compound, space group, case, method, surface energy [J/m2]
monoclinic Ta4MoVC6 (110), "C2/m, no. 12", 8.8 Å film, DFT (PBEsol), 2.61
monoclinic FeP3O11 (10-1), "C2/c, no. 15", "O-terminated, with O beneath", r²SCAN+U, 0.41